| Crystal | Space group | System | Functional | Adsorption energy of intact N2 (r²SCAN) [eV] |
|---|---|---|---|---|
| La3Ru2Sn3 | C2/m, No. 12 | (100) slab | r2SCAN | -0.41 |